In2TaSe2 (R3m); rev-vdW-DF2; crystal density: 7.70 g cm⁻³; DOS(E_F): 0.34 per eV per atom